First-principles data

| formula | symmetry | theory | result |
|---|---|---|---|
| Cl3F5Pd2 | Cm, no. 8 | PET-MAD-S 1.6 (machine-learned potential) | GH 19.55 GPa; polycrystalline Young's modulus (Hill) 51.04 GPa; largest normal-mode wavenumber at the simulation cell's Brillouin-zone center 619.6 1/cm; mixing energy relative to PdF4 and PdCl4 in the I41md structure 7.628 meV/atom; Poisson's ratio from the Hill-averaged bulk and shear moduli 0.305; speed of sound (longitudinal, polycrystalline) 4.049 km s⁻¹ |
| Cu2GaS4Tl | I-42m, no. 121 | DFT (PBEsol) | GH 28.42 GPa; polycrystalline Young's modulus (Hill) 75.81 GPa; elastic stiffness c11 99.12 GPa; elastic stiffness c12 64.36 GPa; elastic stiffness c13 64.94 GPa; elastic stiffness c33 97.77 GPa |
| TlGa2AlAs4 | I-42m | GFN1-xTB (tight binding) | GH 22.89 GPa; polycrystalline Young's modulus (Hill) 59.49 GPa; elastic stiffness c11 69.68 GPa; elastic stiffness c12 39.77 GPa; elastic stiffness c13 38.31 GPa; elastic stiffness c33 72.02 GPa |
| AcCsSSe | R3m, no. 160 | SevenNet-l3i5+D3(BJ) (machine-learned potential) | GH 13.76 GPa; polycrystalline Young's modulus (Hill) 35.48 GPa; elastic stiffness c11 46.31 GPa; elastic stiffness c12 18.28 GPa; elastic stiffness c13 17.62 GPa; elastic stiffness c33 53.57 GPa |
| CdGa4O8Zn | F-43m, no. 216 | GFN1-xTB (tight binding) | GH 30.24 GPa; polycrystalline Young's modulus (Hill) 81.27 GPa; largest normal-mode wavenumber at the simulation cell's Brillouin-zone center 530.3 1/cm; mixing energy relative to ZnGa2O4 and CdGa2O4 in the Fd-3m structure -22.81 meV/atom; Poisson's ratio from the Hill-averaged bulk and shear moduli 0.344; speed of sound (longitudinal, polycrystalline) 4.667 km s⁻¹ |
| BaSiZn | P-6m2, no. 187 | PET-OMat-S (machine-learned potential) | GH 28.06 GPa; polycrystalline Young's modulus (Hill) 68.91 GPa; elastic stiffness c11 89.20 GPa; elastic stiffness c12 24.34 GPa; elastic stiffness c13 20.68 GPa; elastic stiffness c33 72.38 GPa |
| Al7Cu5 | Amm2, no. 38 | MACE-MPA-0 (machine-learned potential) | GH 30.88 GPa; polycrystalline Young's modulus (Hill) 84.12 GPa; Poisson's ratio from the Hill-averaged bulk and shear moduli 0.362; speed of sound (longitudinal, polycrystalline) 5.353 km s⁻¹; isotropic aggregate VS 2.490 km s⁻¹; θD from the mean sound velocity 345.7 K |
| As2Ga2In3Sb3 | R3m, no. 160 | PET-OMat-S (machine-learned potential) | GH 23.00 GPa; polycrystalline Young's modulus (Hill) 58.61 GPa; elastic stiffness c11 78.30 GPa; elastic stiffness c12 28.48 GPa; elastic stiffness c13 22.32 GPa; elastic stiffness c33 85.96 GPa |